Simulation summary

LiHf2Ti in P4/mmm by r2SCAN (remark: doubtful) → lattice constant c 8.396 Å